InTlBr₂ in #38 by r2SCAN => cell volume (8 atoms) 268.1 Å³, volume per atom 33.51 Å³